compound; symmetry; system; method; remark; result
CsCrP2O2Se5; P1, no. 1; -; r2SCAN+rVV10 shifted to the HSE06 gap; -; "refractive index n for 589 nm light polarised at 21° to the c axis 2.45; 589 nm refractive index along an indicatrix axis inclined at 34° to b 2.83; refractive index n at 42° from [100] (λ = 589 nm) 3.60"
theta-Al2O3; -; complex formed by substitutional Si on the Al site and substitutional Si on the Al site; r²SCAN; -; minimum energy found with respect to the nearest pair for charge +2 and defect–defect distance 4.17 Å -0.08 eV
Co2Ni9Ir; P4/mmm, no. 123; -; r²SCAN; -; ΔH_f 0.02 eV per atom
YScRuAg; P4mm; -; r²SCAN; -; ΔH_f -0.45 eV per atom
SrMnTeO6; P312, no. 149; -; r2SCAN+U; -; "minimum manganese–oxygen bond distance d_min 1.91 Å; minimum tellurium–oxygen bond distance d_min 1.93 Å; minimum strontium–oxygen bond distance d_min 2.53 Å"
amorphous Sn0.6Ta0.4O2.2 on GaN; -; -; r2SCAN with hybrid band edges; a learned potential made the glass; hole tunneling barrier 1.268 eV
AgSO4; P-1, no. 2; -; r²SCAN; -; incompressibility 31 GPa
PbCdSnS3; P3m1, no. 156; (0001) biaxial strain, ε = +0.75%; r²SCAN; -; lowest Γ-point phonon frequency excluding acoustic modes (imaginary reported as negative) 31.75 cm-1
ordered NiI1.5Cl0.5; C2/m, no. 12; -; r2SCAN+U+rVV10; -; total magnetic moment per atom 0.00 μB per atom
TaCo2B; P21/c, no. 14; -; r²SCAN; -; "N(E_F) including spin-orbit coupling 0.34 per eV per atom; E_coh with spin-orbit coupling 6.18 eV per atom"
KNiP3O9; R3, no. 146; -; r2SCAN+U; -; "spin splitting between the valence band edges 0.01 eV; onset of opposite-spin states above the bottom of the conduction band 0.68 eV"
CsNaTiO3; Cmcm; Mg on Na's site, in the growth that favours it most; r2SCAN with HSE06 band edges; further charges may be stable; formation energy at the VBM for charge state +1 -2.95 eV
Ba2Mg4In3Ga; C222; Zn substituting for In (4-fold site), 1 in 9; PBEsol; -; density of states within about 0.4 eV of the Fermi energy 0.596 states/eV per atom
β-(Al0.75In0.25)2O3/β-(Al0.125Ga0.875)2O3 heterojunction, coherently strained to (001)-oriented β-(Al0.75In0.25)2O3; -; -; a dielectric-dependent hybrid + spin-orbit coupling; -; "electron barrier from β-(Al0.75In0.25)2O3 into β-(Al0.125Ga0.875)2O3 -0.587 eV; calculated bandgap of β-(Al0.75In0.25)2O3 6.105 eV; calculated bandgap of β-(Al0.125Ga0.875)2O3 5.227 eV"
CaV2O6; C2/m, no. 12; -; HSE06; -; "electronic dielectric constant 3.50; index of refraction 1.87; birefringence Δn 0.176; sub-bandgap reflectance 0.092; optical polarizability 13.8 Å³ per formula unit"
Sr4Ag; I4/m; -; r²SCAN; -; "ω_p 2.89 eV; √⟨v_F²⟩ 4.00 ×10⁵ m/s; product of resistivity and mean free path 26.7 ×10⁻¹⁶ Ω m²; ħω_p,min 2.81 eV; largest principal plasma frequency 3.04 eV; electrical resistivity times electron mean free path (ρ·λ) for transport along the best axis 24.0 ×10⁻¹⁶ Ω m²"
BaNb2O4; Pbcm, no. 57; -; r²SCAN; -; "hole polaron coupling constant (Froehlich alpha) 0.764; binding energy of the hole polaron 27 meV; effective mass of the hole polaron 0.64 m0; mean LO phonon frequency ω_LO 35 meV"
K2TiOS2; C2/c, no. 15; -; r²SCAN; -; "EFG V_zz (S) -2.88 ×10²¹ V/m²; asymmetry parameter of the electric field gradient at S 0.71; magnitude of e²qQ/h at the S site 4.84 MHz; highest S NQR frequency 2.61 MHz"
LaY6Se8; Fm-3m, no. 225; -; r2SCAN+rVV10; -; "N_5d(E_F) of La in states/(eV·La atom) 0.73; N_4f(E_F) of La in states/(eV·La atom) 0.076; N_4d(E_F) of Y in states/(eV·Y atom) 0.57; N_4p(E_F) of Se in states/(eV·Se atom) 0.067"
C5H3ClN2O2; P1; -; r2SCAN+D3(BJ); without LO-TO splitting; highest optical phonon frequency at Γ 3214 cm-1
ScAu2Al2; C2/m, no. 12; NSP calculation; r²SCAN; -; cell volume per atom 17.6 Å³ per atom
Ba3Sc4O9; R-3m, no. 166; positive charge carriers (holes); r2SCAN + spin-orbit coupling; -; "Seebeck coefficient at 300 K and a carrier concentration of 1e+18 cm⁻³ 540 μV K⁻¹; Seebeck coefficient at 300 K and a carrier concentration of 1e+19 cm⁻³ 343 μV K⁻¹; Seebeck coefficient at 300 K and a carrier concentration of 1e+20 cm⁻³ 161 μV K⁻¹; Seebeck coefficient at 300 K and a carrier concentration of 1e+21 cm⁻³ 83 μV K⁻¹"
Sn3SeS2; P-3m1; holes; HSE06 + spin-orbit coupling; -; "maximum S²σ/τ at 600 K 53 ×10¹⁰ W/(m K² s); maximum S²σ/τ at 900 K 98 ×10¹⁰ W/(m K² s)"
Tl2MnGaSe4; I-4, no. 82; -; r2SCAN+rVV10; -; energy offset ΔE to the next same-spin valence band 0.02 eV
W2Al; I4/mmm, no. 139; -; PBEsol; -; incompressibility 226 GPa
Tb3Ir3Ga8; Immm, no. 71; -; r²SCAN; -; "Ga 4p orbital occupancy per atom 2.2; normalized first moment of the occupied Ga 4p projected density of states about E_F -3.49 eV"
K3NaMn2Cl9; P-3m1; -; r2SCAN+U+rVV10; -; "N_3d(E_F) of Mn in states/(eV·Mn atom) 0.36; N_3p(E_F) of Cl in states/(eV·Cl atom) 0.14"
VZnBi; I4/mmm, no. 139; -; PBEsol+DMFT; -; "largest persistent d-electron local moment in the paramagnet 0.669 μB; maximum equal-time d-shell moment 2.054 μB; quasiparticle mass enhancement 1.589"
Au(111) [Fm-3m]/GaP(111)B [F-43m]; -; -; r2SCAN+rVV10; this method failed a lab check: work of separation; W_sep 1.69 J m⁻²
ErNiC2; Amm2, no. 38; -; r²SCAN; -; cell volume per atom 11.7 Å³ per atom
BaTiO3/K0.5Na0.5NbO3 on PbTi0.5Ge0.5O3(001); -; -; a dielectric-dependent hybrid + spin-orbit coupling; -; "hole barrier from BaTiO3 into K0.5Na0.5NbO3 0.369 eV; calculated bandgap of BaTiO3 3.201 eV; calculated bandgap of K0.5Na0.5NbO3 3.146 eV"
Zn3WN4; Pmn21, no. 31; W vacancy, equilibrated with the crystal's decomposition phases; r2SCAN with HSE06 band edges; further charges may be stable; energy of defect formation with the Fermi level at the gap centre 7.06 eV